| Compound | Symmetry | Functional | Remark | Result |
|---|---|---|---|---|
| Ni4AlGe3 | R3 | DFT-r2SCAN | - | cell volume (hexagonal axes, Z = 3) 298.1 Å³; volume per atom 12.42 Å³ |
| cubic BaCd$_{2}$ intermetallic | Fd$\bar{3}$m, no. 227 | SevenNet-0 (machine-learned potential) | - | cell volume V 768.3 Å³; number of atoms in the cell 24; volume per atom 32.01 Å³ |
| orthorhombic lead tin mercury selenide PbSn$_{2}$HgSe$_{4}$ | Cmmm, no. 65 | DFT-PBEsol | - | unit cell volume 414.2 Å³; number of atoms in the cell 16; volume per atom 25.89 Å³ |
| hexagonal PrGa$_{2}$ intermetallic | P6/mmm, no. 191 | DFT-r2SCAN | - | volume of the unit cell 68.76 Å³; number of atoms in the cell 3 |
| tetragonal nickel gold copper nitride Ni$_{2}$AuCuN | P4/mmm, no. 123 | PET-OMat-S (machine-learned potential) | - | cell volume V 57.48 Å³; number of formula units Z 1; volume per atom 11.50 Å³ |
| rhombohedral PbCaSSe | R3m, no. 160 | DFT (LDA) | - | unit-cell volume (hexagonal axes, Z = 3) 297.5 Å³ |
| tetragonal gadolinium ruthenium germanide GdRu$_{2}$Ge$_{2}$ | I4/mmm, no. 139 | DFT-PBEsol | - | volume of the conventional unit cell 174.7 Å³; number of formula units Z 2; volume per atom 17.47 Å³ |
| orthorhombic barium lead titanium oxide BaPbTi$_{2}$O$_{6}$ | Pmm2, no. 25 | PBE+U | - | unit cell volume 131.1 Å³; number of formula units Z 1 |
| tetragonal scandium cobalt nickel carbide ScCo$_{2}$NiC | P4/mmm, no. 123 | r²SCAN+rVV10 | - | volume of the conventional unit cell 54.46 Å³; number of formula units Z 1 |
| BaAuAgSnGe | C2 | HSEsol | - | volume of the unit cell (10 atoms) 238.7 Å³ |
| monoclinic Al$_{2}$Hf$_{6}$PN | C2/m, no. 12 | PET-OMat-S (machine-learned potential) | - | volume of the conventional unit cell 366.9 Å³; number of formula units Z 2 |
| orthorhombic Ag$_{5}$PS$_{4}$Cl$_{2}$ | Amm2, no. 38 | PET-MAD-S 1.6 (machine-learned potential) | - | cell volume 517.3 Å³; number of atoms in the cell 24 |
| monoclinic Mo$_{4}$S$_{3}$Se$_{3}$Te$_{2}$ | Pm, no. 6 | PBE+D3(BJ) | - | volume of the conventional unit cell (12 atoms) 236.8 Å³ |
| Ge3SSeTe | P3m1 | DFT-PBEsol | - | unit cell volume 134.3 Å³; number of atoms in the cell 6 |
| monoclinic Ge$_{2}$BiInSe$_{5}$ | Cm, no. 8 | DFT-r2SCAN | - | unit cell volume 484.6 Å³; number of atoms in the cell 18 |
| orthorhombic tantalum vanadium oxide TaVO$_{5}$ | P2$_{1}$2$_{1}$2$_{1}$, no. 19 | r²SCAN+rVV10 | - | conventional cell volume (28 atoms) 445.2 Å³ |
| tetragonal WCo$_{2}$Al intermetallic | P4/mmm, no. 123 | r²SCAN+rVV10 | - | unit-cell volume (4 atoms) 47.67 Å³ |
| tetragonal lutetium orthosilicate (Lu$_{2}$SiO$_{5}$) | I4$_{1}$/amd, no. 141 | DFT-r2SCAN | - | cell volume (32 atoms) 444.2 Å³ |
| trigonal Ga$_{4}$NaN$_{4}$H | P3m1, no. 156 | DFT-HSE06 | - | unit cell volume (Z = 2) 232.4 Å³; volume per atom 11.62 Å³ |
| tetragonal silver mercury indium selenide AgHg$_{2}$InSe$_{4}$ | I$\bar{4}$2m, no. 121 | DFT-HSE06 | - | volume of the unit cell 461.9 Å³; number of formula units Z 2 |
| tetragonal cesium rhodium aluminum telluride CsRh$_{6}$Al$_{4}$Te$_{2}$ | P4/mmm, no. 123 | DFT-r2SCAN | - | unit cell volume 246.1 Å³; number of atoms in the cell 13 |
| trigonal lead mercury telluride PbHgTe$_{2}$ | P3m1, no. 156 | rev-vdW-DF2 | - | unit cell volume (8 atoms) 309.1 Å³ |
| anti-Ruddlesden–Popper Ca$_{4}$As$_{2}$O | I4/mmm, no. 139 | DFT-HSE06 | - | cell volume (Z = 2) 318.1 Å³; volume per atom 22.72 Å³ |
| dolomite MgCaC$_{2}$O$_{6}$ | R$\bar{3}$, no. 148 | MACE-MPA-0 (machine-learned potential) | - | conventional cell volume (hexagonal axes, Z = 3) 330.8 Å³; volume per atom 11.03 Å³ |
| cubic strontium copper antimonide SrCuSb | F$\bar{4}$3m, no. 216 | DFT-r2SCAN | - | volume of the unit cell (Z = 4) 310.8 Å³ |
| rock-salt niobium(IV) carbide | Fm$\bar{3}$m, no. 225 | r²SCAN+rVV10 | - | volume of the unit cell (8 atoms) 89.68 Å³ |
| tetragonal silver tetrachloroaluminate (AgAlCl$_{4}$) | I$\bar{4}$, no. 82 | DFT-HSE06 | - | volume of the unit cell 380.9 Å³; number of formula units Z 2; volume per atom 31.75 Å³ |
| tetragonal titanium iron antimonide Ti$_{10}$FeSb$_{5}$ | I422, no. 97 | DFT-r2SCAN | - | cell volume V (Z = 2) 573.4 Å³; volume per atom 17.92 Å³ |
| hexagonal PtAg$_{3}$ intermetallic | P6$_{3}$/mmc, no. 194 | DFT-r2SCAN | - | volume of the conventional unit cell 133.4 Å³; number of atoms in the cell 8; volume per atom 16.67 Å³ |
| orthorhombic hafnium platinum germanide HfPtGe | Pnma, no. 62 | DFT-r2SCAN | - | unit cell volume 201.5 Å³; number of formula units Z 4; volume per atom 16.79 Å³ |
| TiP | P63/mmc | DFT (LDA) | doubtful | unit cell volume (Z = 4) 119.8 Å³ |
| tetragonal EuCsI$_{2}$Cl | P4/mbm, no. 127 | r²SCAN+rVV10 | - | unit cell volume 445.9 Å³; number of atoms in the cell 10 |